Calculated properties

1. Li2ZnGeO4 [Pc]: HSE (remark: without LO-TO splitting) top zone-centre optical mode 763 cm^-1
2. CaCd2S3 [C2/m]: HSE12 (remark: without LO-TO splitting) top zone-centre optical mode 284 cm^-1